| Compound | Symmetry | Theory | Result |
|---|---|---|---|
| tetragonal In4CsBr5 | I4/mmm | r²SCAN+rVV10 | unit-cell volume (20 atoms) 755.0 Å³ |
| Li2O | Fm-3m | HSE | unit cell volume (Z = 4) 95.22 Å³ |
| AgCu3Se2 | R-3m | GGA-PBEsol | conventional cell volume (hexagonal axes) 293.1 Å³; number of atoms in the cell 18 |
| trigonal Al2B | P-3m1 | SCAN+rVV10 | volume of the unit cell 75.63 Å³; number of formula units Z 2; volume per atom 12.60 Å³ |
| trigonal TiZnF6 | P-31c | DFT-LDA | unit-cell volume 174.4 Å³; number of formula units Z 2 |
| Nb6CP5 | P2/m | GGA-PBEsol | conventional cell volume (Z = 1) 181.6 Å³ |
| KNbO3 | Amm2 | PET-OMat-S+D3(BJ) (machine-learned potential) | cell volume 133.5 Å³; number of formula units Z 2 |
| rhombohedral Ni2BaSi | R-3m | r²SCAN+rVV10 | unit cell volume (hexagonal axes, 12 atoms) 232.8 Å³ |
| orthorhombic CoNdB2 | Pmn21 | PET-OMat-S (machine-learned potential) | unit cell volume (Z = 2) 104.0 Å³ |
| orthorhombic GaAl2ScN4 | Cmmm | GGA-PBEsol | conventional cell volume (16 atoms) 150.1 Å³ |
| rhombohedral SnNi3Te4 | R3m | r²SCAN+rVV10 | unit-cell volume (hexagonal axes, Z = 3) 518.6 Å³ |
| orthorhombic NiVSi2 | Pnnm | r²SCAN | volume of the conventional unit cell 581.8 Å³; number of atoms in the cell 48 |
| monoclinic GeSi3 | Pm | GFN1-xTB (tight binding) | volume of the unit cell (12 atoms) 270.4 Å³ |
| IrPt2 | I4/mmm | PET-OMat-S (machine-learned potential) | volume of the unit cell (6 atoms) 91.50 Å³; volume per atom 15.25 Å³ |
| monoclinic SnMg3SrN4 | Cm | GGA-PBEsol | unit cell volume 253.2 Å³; number of atoms in the cell 18 |
| GeSi2 | Imma | r²SCAN | cell volume V 251.0 Å³; number of formula units Z 4 |
| monoclinic TeSePtS6 | Cm | PET-MAD-S 1.6+D3(BJ) (machine-learned potential) | volume of the unit cell 388.8 Å³; number of formula units Z 2 |
| orthorhombic PdFrO2 | Cmcm | r²SCAN+D3(BJ) | volume of the unit cell 395.1 Å³; number of formula units Z 4 |
| orthorhombic HgMgSe2 | Pna21 | PET-MAD-S 1.6+D3(BJ) (machine-learned potential) | cell volume 440.5 Å³; number of formula units Z 4 |
| Cr2Ir | C2/m | PET-OMat-S (machine-learned potential) | cell volume 150.9 Å³; number of atoms in the cell 12; volume per atom 12.57 Å³ |
| monoclinic Li3C | C2/m | r²SCAN | conventional cell volume 235.4 Å³; number of atoms in the cell 16 |
| ScTi2Mn | Pmmn | r²SCAN | cell volume V (Z = 4) 296.8 Å³ |
| orthorhombic Al3PN2 | Cmc21 | GGA-PBE | volume of the unit cell (24 atoms) 319.5 Å³; volume per atom 13.31 Å³ |
| rhombohedral CuRuW2Nb4 | R-3m | HISS | unit-cell volume (hexagonal axes, Z = 3) 384.5 Å³; volume per atom 16.02 Å³ |
| triclinic Ta6VZr3Si8 | P1 | MACE-MPA-0 (machine-learned potential) | cell volume (18 atoms) 296.5 Å³ |
| orthorhombic Ni2PtCo3Fe2 | Fmm2 | EAM (force field) | cell volume (32 atoms) 359.3 Å³ |
| Cd6S5Se | P1 | Stillinger-Weber (force field) | cell volume 303.5 Å³; number of formula units Z 1; volume per atom 25.29 Å³ |
| Na3Hg6Sn4F23 | P1 | r²SCAN | cell volume (Z = 1) 604.4 Å³ |
| tetragonal Sc2Sb3Te | P4mm | r²SCAN | unit cell volume (6 atoms) 151.3 Å³ |
| monoclinic Cd2SeTe | Cm | PET-MAD-S 1.6+D3(BJ) (machine-learned potential) | cell volume (16 atoms) 502.4 Å³ |
| LiMn5O8 | C2/m | r²SCAN+U | cell volume (28 atoms) 294.3 Å³ |
| monoclinic VSrBaS4 | P21/m | r²SCAN+rVV10 | cell volume V (14 atoms) 362.7 Å³ |